{"compound": "wurtzite cadmium(II) telluride", "method": "PET-OMAD-S (machine-learned potential)", "unit-cell volume [Å³]": 137.1, "number of formula units Z": 2}
{"compound": "ZrNbGe2", "space_group": "Immm", "method": "MACE-MPA-0 (machine-learned potential)", "unit cell volume (Z = 2) [Å³]": 143.7}